We ran HSE06 on hydrogen at an interstitial site complexed with an oxygen-on-nitrogen substitution in beta-silicon nitride [P63/m, hexagonal] (remark: the host may rearrange around O_N–H_i(0)) and found that its transition level ε(2+/0) measured from the VBM is 1.59 eV, its transition level ε(2+/0) measured down from the CBM is 4.19 eV, its transition level ε(0/2-) measured from the VBM is 5.31 eV and its transition level ε(0/2-) measured down from the CBM is 0.47 eV. We ran DD-RSH-CAM on a tin antisite on the tellurium site in O6SnSrTe [P312, trigonal] and found that its transition level ε(1-/2-) measured from the VBM is 3.88 eV and its transition level ε(1-/2-) measured down from the CBM is 2.76 eV. We ran HSE06 on Al on Hf's site next to Sr on Hf's site in monoclinic HfO2 [P21/c] (remark: the host may rearrange around Al_Hf–Sr_Hf(0); the host may rearrange around Al_Hf–Sr_Hf(-1)) and found that its transition level ε(0/1-) measured from the VBM is 0.63 eV and its transition level ε(0/1-) measured down from the CBM is 5.05 eV. When a chlorine-on-oxygen substitution in PbB4O7 (lead tetraborate) [Pmn21, orthorhombic] (2a (0, 0.76, 0.39)) is calculated with DD-RSH-CAM (remark: further charges may be stable), the transition level ε(1+/1-) measured from the VBM is 6.31 eV and the transition level ε(1+/1-) measured down from the CBM is 0.57 eV. When a zirconium-on-niobium substitution in melt-quenched amorphous niobium-oxygen (28.6 at.% Nb and 71.4 at.% O) (mean value for the sites sampled) is calculated with r2SCAN (remark: the same calculation in HSE06 failed its lab check; a learned potential made the glass), the transition level ε(0/1-) measured from the VBM is 0.47 eV and the transition level ε(1-/2-) measured from the VBM is 3.15 eV. When a magnesium-on-gallium substitution complexed with a calcium-on-gallium substitution in wurtzite gallium nitride is calculated with r2SCAN, the transition level ε(0/1-) measured from the VBM is 0.12 eV and the transition level ε(1-/2-) measured from the VBM is 0.82 eV. We ran DD-RSH-CAM on aluminum at an interstitial site in cubic indium phosphide [F-43m, cubic] and found that its transition level ε(3+/2+) measured from the VBM is 0.83 eV, its transition level ε(3+/2+) measured down from the CBM is 0.63 eV, its transition level ε(2+/1+) measured from the VBM is 1.22 eV, its transition level ε(2+/1+) measured down from the CBM is 0.24 eV and its transition level ε(1+/0) measured down from the CBM is 0.00 eV. We ran HSE06 on Cr on V's site in V2O5 [Pnma] (site 4c at 0.37 0.25 0.02) (remark: further charges may be stable) and found that its transition level ε(1+/0) measured from the VBM is 1.17 eV and its transition level ε(1+/0) measured down from the CBM is 2.39 eV. When a selenium monovacancy in As2S2Se [P21/c, monoclinic] is calculated with HSE06 (remark: further charges may be stable), the transition level ε(2+/0) measured from the VBM is 0.77 eV, the transition level ε(2+/0) measured down from the CBM is 1.02 eV, the transition level ε(0/1-) measured from the VBM is 1.43 eV and the transition level ε(0/1-) measured down from the CBM is 0.36 eV. We ran PBE0 on a nitrogen monovacancy complexed with an oxygen antisite on the nitrogen site in Si2N2O (disilicon dinitride oxide) [Cmc21, orthorhombic] (remark: O_N–v_N(+4) can rearrange into a lower defect; O_N–v_N(+4) may not be converged; at or just beyond a band edge in HSE06) and found that its transition level ε(4+/2+) measured from the VBM is 0.19 eV and its transition level ε(4+/2+) measured down from the CBM is 7.17 eV. When Pb on Bi's site in tetragonal scheelite BiVO4 [I41/a] is calculated with r2SCAN with HSE06 band edges, the transition level ε(1+/1-) measured from the VBM is 0.92 eV and the transition level ε(1+/1-) measured down from the CBM is 2.36 eV. When an yttrium-on-zirconium substitution complexed with a scandium-on-hafnium substitution in ordered Hf0.5Zr0.5O2 [Pc, monoclinic] (atomically ordered alloy) is calculated with HSE06, the transition level ε(0/2-) measured from the VBM is 1.06 eV and the transition level ε(0/2-) measured down from the CBM is 4.52 eV. When a magnesium monovacancy in tetragonal magnesium orthotitanate (4a (0, 0.25, 0)) is calculated with HSE06, the transition level ε(3+/2+) measured from the VBM is 0.61 eV, the transition level ε(3+/2+) measured down from the CBM is 4.62 eV, the transition level ε(2+/1+) measured from the VBM is 1.10 eV, the transition level ε(2+/1+) measured down from the CBM is 4.14 eV, the transition level ε(1-/2-) measured from the VBM is 1.50 eV and the transition level ε(1-/2-) measured down from the CBM is 3.73 eV. We ran r2SCAN with HSE06 band edges on a niobium-on-titanium substitution in In2O7Ti2 [C2/m, monoclinic] (remark: further charges may be stable) and found that its transition level ε(1+/0) measured from the VBM is 4.00 eV. We ran r2SCAN+rVV10 with HSE06 band edges on O on Te's site in Ga2Te3 [Cc] (site 4a at 0.13 0.42 0.36) and found that its transition level ε(0/2-) measured from the VBM is 1.17 eV and its transition level ε(0/2-) measured down from the CBM is 0.18 eV. When O vacancy in LaTmO3 [Pnma] (site 4c at 0.45 0.25 0.62) is calculated with HSE06 (remark: further charges may be stable; 4f levels left out), the transition level ε(2+/1+) measured from the VBM is 3.28 eV, the transition level ε(2+/1+) measured down from the CBM is 3.17 eV, the transition level ε(1+/0) measured from the VBM is 4.30 eV, the transition level ε(1+/0) measured down from the CBM is 2.15 eV, the transition level ε(0/2-) measured from the VBM is 5.69 eV and the transition level ε(0/2-) measured down from the CBM is 0.76 eV. We ran HSE06 on an aluminum-on-zinc substitution in AgGaTe3Zn [Cm, monoclinic] and found that its transition level ε(1+/0) measured from the VBM is 0.96 eV and its transition level ε(1+/0) measured down from the CBM is 0.01 eV. When a native fluorine interstitial in BaSb2F12 (barium hexafluoroantimonate) [P-1, triclinic] is calculated with HSE06, the transition level ε(1+/0) measured from the VBM is 1.83 eV, the transition level ε(1+/0) measured down from the CBM is 5.55 eV, the transition level ε(0/1-) measured from the VBM is 2.85 eV and the transition level ε(0/1-) measured down from the CBM is 4.53 eV. We ran r2SCAN with HSE06 band edges on hydrogen at an interstitial site in O8SnSrV2 [C2/c, monoclinic] and found that its transition level ε(1+/0) measured from the VBM is 3.59 eV and its transition level ε(1+/0) measured down from the CBM is 1.27 eV. We ran HSE06 on Ga on Si's site next to Ga on Si's site in zinc-blende SiGe [F-43m] (an ordered alloy) and found that its transition level ε(0/1-) measured from the VBM is 0.10 eV, its transition level ε(0/1-) measured down from the CBM is 1.00 eV, its transition level ε(1-/2-) measured from the VBM is 0.31 eV and its transition level ε(1-/2-) measured down from the CBM is 0.79 eV. We ran r2SCAN with HSE06 band edges on hydrogen at an interstitial site in hexagonal tungsten disilicide [P6222, hexagonal] and found that its transition level ε(1+/0) measured from the VBM is 0.44 eV and its transition level ε(1+/0) measured down from the CBM is 0.00 eV. We ran r2SCAN with HSE06 band edges on an indium antisite on the antimony site in InSbO4 (indium antimonate) [P21/c, monoclinic] (remark: further charges may be stable) and found that its transition level ε(1-/2-) measured from the VBM is 1.65 eV and its transition level ε(1-/2-) measured down from the CBM is 1.09 eV. When F on S's site in RbPt2S3 [R-3m] is calculated with r2SCAN with HSE06 band edges, the transition level ε(1+/0) measured from the VBM is 1.05 eV, the transition level ε(1+/0) measured down from the CBM is 1.12 eV, the transition level ε(0/1-) measured from the VBM is 1.67 eV and the transition level ε(0/1-) measured down from the CBM is 0.50 eV. When hydrogen at an interstitial site in ordered Sn0.5Ge0.5Te [R3m, rhombohedral] is calculated with r2SCAN+rVV10 with HSE06 band edges, the transition level ε(0/1-) measured from the VBM is 0.01 eV and the transition level ε(0/1-) measured down from the CBM is 0.27 eV. When an aluminum-on-silicon substitution in K2NiF4-type dicalcium silicate is calculated with r2SCAN with HSE06 band edges (remark: further charges may be stable), the transition level ε(0/1-) measured from the VBM is 0.81 eV and the transition level ε(0/1-) measured down from the CBM is 5.32 eV. When As on Se's site in KAuSe [Cmcm] is calculated with r2SCAN+rVV10 with HSE06 band edges, the transition level ε(1+/0) measured from the VBM is 0.04 eV, the transition level ε(1+/0) measured down from the CBM is 2.70 eV, the transition level ε(0/1-) measured from the VBM is 1.40 eV and the transition level ε(0/1-) measured down from the CBM is 1.34 eV. When a tungsten monovacancy complexed with a chlorine-on-selenium substitution in 2H-tungsten diselenide is calculated with r2SCAN, the transition level ε(0/1-) measured from the VBM is 0.35 eV and the transition level ε(1-/2-) measured from the VBM is 0.83 eV. When a gallium monovacancy complexed with a sulfur-on-oxygen substitution in beta-gallium oxide is calculated with PBE0 (remark: S_O–v_Ga(+5) may not be converged; S_O–v_Ga(+3) can rearrange into a lower defect; S_O–v_Ga can rearrange into a lower defect), the transition level ε(5+/3+) measured from the VBM is 1.80 eV. When a fluorine antisite on the oxygen site in FO3ScTe [Pnna, orthorhombic] (Wyckoff position 8e at (0.06, 0.55, 0.59)) is calculated with HSE06, the transition level ε(1+/0) measured from the VBM is 3.27 eV, the transition level ε(1+/0) measured down from the CBM is 1.32 eV, the transition level ε(0/1-) measured from the VBM is 3.34 eV and the transition level ε(0/1-) measured down from the CBM is 1.25 eV. We ran HSE06 on Ga on Ta's site in wolframite-type GaTaO4 [P2/c] (remark: further charges may be stable) and found that its transition level ε(3+/2+) measured from the VBM is 1.06 eV, its transition level ε(3+/2+) measured down from the CBM is 4.13 eV, its transition level ε(2+/1+) measured from the VBM is 1.35 eV, its transition level ε(2+/1+) measured down from the CBM is 3.83 eV, its transition level ε(1+/1-) measured from the VBM is 1.46 eV and its transition level ε(1+/1-) measured down from the CBM is 3.73 eV. When a beryllium-on-indium substitution in cubic indium oxide is calculated with r2SCAN, the transition level ε(0/1-) measured from the VBM is 0.51 eV. When an arsenic monovacancy in AsB2P [P-4m2, tetragonal] is calculated with r2SCAN with HSE06 band edges (remark: further charges may be stable), the transition level ε(1+/0) measured from the VBM is 0.81 eV, the transition level ε(1+/0) measured down from the CBM is 0.99 eV, the transition level ε(0/1-) measured from the VBM is 1.80 eV and the transition level ε(0/1-) measured down from the CBM is 0.00 eV.